Q: What does r2SCAN give for PdSn<sub>2</sub> (Pd → Cu substitution at 2 of 8 Pd sites)?
A: The relative volume of formation is -5.65 %, the formation enthalpy is -0.306 eV/atom and the energy relative to competing phases is 0.018 eV/atom.